1. Ag₃VSe₃S (space group No. 160): r2SCAN+rVV10 and r2SCAN (remark: signs depend on the cell's orientation) piezoelectric matrix element e15 (stress-charge form) 0.05 C/m², piezoelectric matrix element e22 (stress-charge form) 0.08 C/m², piezoelectric matrix element e31 (stress-charge form) 0.07 C/m², piezoelectric matrix element e33 (stress-charge form) -0.10 C/m²
2. Sr7H12Cl2 (space group P-6): r²SCAN (remark: signs depend on the cell's orientation) piezoelectric matrix element e11 (stress-charge form) 0.10 C/m², piezoelectric matrix element e22 (stress-charge form) 0.06 C/m²
3. Ag₃AuSe₂ (space group No. 155): r²SCAN (remark: signs depend on the cell's orientation) piezoelectric matrix element e11 (stress-charge form) 0.21 C/m², piezoelectric matrix element e14 (stress-charge form) -0.11 C/m²
4. wurtzite-derived BeSiN₂: r²SCAN (remark: signs depend on the cell's orientation) piezoelectric matrix element e15 (stress-charge form) 0.00 C/m², piezoelectric matrix element e24 (stress-charge form) 0.00 C/m², piezoelectric matrix element e31 (stress-charge form) -0.15 C/m², piezoelectric matrix element e32 (stress-charge form) -0.16 C/m², piezoelectric matrix element e33 (stress-charge form) 0.39 C/m²